Simulation summary

Ta3Si (Pnma) | r²SCAN | unit cell volume: 269.6 Å³ | number of atoms in the cell: 16 | volume per atom: 16.85 Å³
SOBr₂ (P2₁/m) | rev-vdW-DF2 | unit-cell volume: 207.3 Å³ | number of atoms in the cell: 8